DFT results

Compound  Symmetry  Method  Result
CrZn₃As₂Cl₂  Cmm2, No. 35  PBEsol  unit cell volume (16 atoms) 313.9 Å³; volume per atom 19.62 Å³
L-SbOF  -  HSE06  conventional cell volume (Z = 4) 215.5 Å³
Mg₃Se₂S  Pm, No. 6  PBEsol  unit-cell volume (12 atoms) 298.6 Å³
Hf₄C₃N  Pm3̄m, No. 221  PBEsol  cell volume 95.90 Å³; number of atoms in the cell 8; volume per atom 11.99 Å³
NaAg3TiSe4  P-43m  r2SCAN+rVV10  unit-cell volume (Z = 1) 237.2 Å³
CaMgPt₂O₆  R3, No. 146  MACE-MPA-0+D3(BJ) (machine-learned potential)  conventional cell volume (hexagonal axes, 30 atoms) 343.8 Å³
Cs₂Ti(IO₃)₆  R3̄, No. 148  r2SCAN  unit cell volume (hexagonal axes) 1391 Å³; number of atoms in the cell 81
WMoSSe₃  P3m1, No. 156  rVV10  volume of the conventional unit cell 123.7 Å³; number of formula units Z 1
α-MnAs  P6₃/mmc, No. 194  r2SCAN  conventional cell volume (Z = 2) 69.44 Å³
Hf₂WAl₃  R3̄m, No. 166  rMS-RPBEl  volume of the conventional unit cell (hexagonal axes, 18 atoms) 315.3 Å³; volume per atom 17.52 Å³
RuIr₂Te₆  C2/m, No. 12  HSE06  volume of the unit cell 436.5 Å³; number of atoms in the cell 18
Sr₄Al₂Ir₂SbAsO₆  P4mm, No. 99  r2SCAN  unit cell volume 249.8 Å³; number of formula units Z 1; volume per atom 15.61 Å³
Li₃EuCu₅  R32, No. 155  r2SCAN  unit-cell volume (hexagonal axes, 54 atoms) 838.1 Å³; volume per atom 15.52 Å³
FeCo₃PtNi₃  P4̄m2, No. 115  EAM (force field)  cell volume (8 atoms) 90.67 Å³; volume per atom 11.33 Å³
LiCu2F4  Fd-3m  SevenNet-l3i5 (machine-learned potential)  volume of the unit cell 660.4 Å³; number of atoms in the cell 56; volume per atom 11.79 Å³
TiTa₇  P4/mmm, No. 123  EAM (force field)  cell volume V 143.7 Å³; number of formula units Z 1
Sn₂GeSi₃N₈  C2, No. 5  PBE  volume of the conventional unit cell 329.5 Å³; number of formula units Z 2
SrCaPbSnO₆  Cm, No. 8  PBE+D3(BJ)  unit cell volume 280.9 Å³; number of formula units Z 2; volume per atom 14.05 Å³
LiCu2TaSeS3  Ima2  r2SCAN  cell volume (Z = 4) 745.6 Å³; volume per atom 23.30 Å³
Sc₆Zn₂ON  Fm3̄m, No. 225  r2SCAN  conventional cell volume 666.0 Å³; number of atoms in the cell 40
Li₂Cr₂O₇·2H₂O  Cc, No. 9  r2SCAN  conventional cell volume (Z = 4) 818.0 Å³; volume per atom 12.03 Å³
La2AgAuIn4  Amm2  r2SCAN  cell volume 398.6 Å³; number of atoms in the cell 16; volume per atom 24.91 Å³
C17H15BrOS  P21  r2SCAN+rVV10  volume of the unit cell 700.0 Å³; number of atoms in the cell 70; volume per atom 10.00 Å³
AlB2-type LuB₂  -  HISS  volume of the conventional unit cell (3 atoms) 33.35 Å³
CuO  P4₂/m, No. 84  r2SCAN+rVV10  cell volume V (16 atoms) 158.1 Å³
V₄Pd  Fmmm, No. 69  HSE06  unit cell volume (Z = 4) 268.8 Å³
ordered Al₀.₅In₀.₅P₀.₅As₀.₅  Pm, No. 6  PBE  unit cell volume (8 atoms) 198.7 Å³
KLaZr2O6  Amm2  PBE  cell volume 290.2 Å³; number of atoms in the cell 20; volume per atom 14.51 Å³
PtPdSi  F4̄3m, No. 216  PBE  cell volume V (12 atoms) 189.0 Å³
CsCl-type CsH  Pm3̄m, No. 221  PBE  unit cell volume (Z = 1) 57.34 Å³
MnCoAlSi  F-43m  vdW-DF-C09  conventional cell volume (16 atoms) 177.1 Å³
Sc2NiTl  P4/mmm  PBEsol  unit cell volume (Z = 1) 74.94 Å³